Simulation summary

When an O vacancy defect in PdTiO4 (I4_1md, #109) (crystallographic site 8b, atomic coordinates (0, 0.3, 0.5)) is calculated with r2SCAN with HSE06 band edges (remark: further charges may be stable), the donor level (0/+1) above Ev is 1.41 eV and the donor level (0/+1) below Ec is 0.75 eV. We ran HSE06 on the O self-interstitial in Sr4RhTaO8 (Cmmm, #65) (remark: further charges may be stable) and found that its transition level (-2/0) above Ev is 1.71 eV and its transition level (-2/0) below Ec is 1.79 eV.